Calculated properties

At the DFT (r2SCAN) level, La₃Ir₄Ge₄ in Immm shows a volume of the conventional unit cell (Z = 2) of 452.1 Å³ and a volume per atom of 20.55 Å³.